DFT results

Compound; Method; Remark; Result
CdSnP₂(100) [I4̄2d] on BeTe(100) [F4̄3m], fit 2; r2SCAN+rVV10; -; "W_sep 2.30 J/m2; minimum atom–atom separation across the interface 2.11 angstrom"
SrTe(100) [Fm3̄m] on RbBr(100) [Fm3̄m]; r2SCAN+rVV10; -; "W_sep 0.514 J/m2; closest atomic contact across the interface 3.27 angstrom; interface dipole Δ 1.34 eV"
BaSe(100) [Fm3̄m] on Ba₂ZnAs₂(010) [Ibam]; r2SCAN+rVV10; -; "W_sep 0.841 J/m2; closest atomic contact across the interface 3.24 angstrom; interface dipole Δ 0.236 eV"
AlInP₂(001) [P4̄m2] [zincblende (100)] on ZrO₂(001) [P4₂/nmc]; r2SCAN+rVV10; -; "W_sep 0.47 J/m2; closest atomic contact across the interface 2.24 angstrom; interface dipole Δ 0.09 eV"
F-43m BN(110) on Fd-3m C(110); r2SCAN+rVV10; -; "W_sep 7.77 J/m2; closest atomic contact across the interface 1.52 angstrom"
BaSnO₃(110) [Pm3̄m] on BP(110) [F4̄3m]; r2SCAN+rVV10; -; "W_sep 2.32 J/m2; closest atomic contact across the interface 1.44 angstrom; interface dipole Δ -1.46 eV"
ZrSi(111)/Bi(0001) interface; r2SCAN+rVV10; -; "W_sep 0.89 J/m2; contact angle θ 0 deg; interfacial separation 1.91 angstrom"
Au(111) [Fm3̄m] on AgScSe₂(101̄0) [P3̄m1]; r2SCAN+rVV10; this method failed a lab check: work of separation; W_sep 1.14 J/m2
Fm-3m PbTe(100) on F-43m CdTe(100); r2SCAN+rVV10; -; "W_sep 0.559 J/m2; closest atomic contact across the interface 3.12 angstrom; interface dipole Δ -0.483 eV"
TaN(101̄0) [P6̄m2] on PrMg(100) [Pm3̄m]; r2SCAN+rVV10; -; "W_sep 2.37 J/m2; closest atomic contact across the interface 2.37 angstrom; work function difference (film minus the substrate) 2.88 eV"
TiSi(001) [Pnma] on Mg₃P₂(110) [Ia3̄]; r2SCAN+rVV10; this method failed a lab check: work of separation; W_sep 1.27 J/m2
V₂C(111) [Pbcn] on MgO(100) [Fm3̄m]; r2SCAN+rVV10; this method failed a lab check: work of separation; W_sep 1.55 J/m2
YB₆(110) [Pm3̄m] on Au(110) [Fm3̄m], fit 2; r2SCAN+rVV10; -; "W_sep 2.81 J/m2; closest atomic contact across the interface 2.30 angstrom; work function difference (film minus the substrate) -1.36 eV"
Tm(0001) [P6₃/mmc] on Ca(111) [Fm3̄m]; r2SCAN+rVV10; -; "W_sep 1.64 J/m2; closest atomic contact across the interface 3.37 angstrom; work function difference (film minus the substrate) 0.411 eV"
CuPd(110) on RuB2(110) (ruthenium diboride structure); r2SCAN+rVV10; -; "W_sep 3.72 J/m2; work of adhesion (capped at twice the metal surface energy) 3.72 J/m2; contact angle θ 25 deg; interfacial separation 1.73 angstrom"
Cmcm La3TaO7(001) on Pnma CaSnO3(001); r2SCAN+rVV10; -; "W_sep 1.67 J/m2; closest atomic contact across the interface 2.06 angstrom"